Simulation summary

r2SCAN predicts that In2Se3 (Pc) has a net magnetization of 0.00 μB per atom.
HSE06 gives rhombohedral CsNdS₂ (R3̄m, #166) an ε_inf of 4.49, a refractive index of 2.12, a birefringence Δn of 0.149, a sub-bandgap reflectance of 0.129 and an electronic polarizability αe of 15.9 Å³ per formula unit.